DFT results

Crystal; Space group; Case; Functional; Remark; Result
UMn5P3; No. 62; -; DFT (r2SCAN); -; barycentre of the filled part of the P 3p band referenced to the Fermi energy -4.77 eV
La2TeI2; R-3m; -; r2SCAN+rVV10; -; "Vzz(La) -0.58 ×10²¹ V/m²; η of the EFG at La 0.00; magnitude of CQ(La) 2.87 MHz; maximum lanthanum nuclear quadrupole resonance (NQR) frequency 0.615 MHz; Vzz(Te) 2.35 ×10²¹ V/m²; η of the EFG at Te 0.00"
LiTlTiO3; Cmcm; -; DFT (r2SCAN); -; "Vzz(Ti) 2.14 ×10²¹ V/m²; η of the EFG at Ti 0.57; magnitude of CQ(Ti) 12.8 MHz; maximum titanium nuclear quadrupole resonance (NQR) frequency 2.65 MHz"
Au2AsP2; No. 12; holes; r2SCAN + spin-orbit coupling; The undoped crystal's own electrons and holes change the coefficient by 10 μV/K or more up to 10²⁰ per cm³ at 300 K, up to 10²⁰ at 600 K and up to 10²⁰ at 900 K, and the second set's often at heavier doping and lower temperature too. Those values, of which some even have their sign reversed, hang on the overlap, and on giving electrons and holes the same relaxation time. r2SCAN can close a real gap. HSE06 gives these bands no gap; peak τ-scaled power factor σS²/τ at 900 K under the constraint abs(S) ≥ 100 μV K⁻¹ 31 ×10¹⁰ W/(m K² s)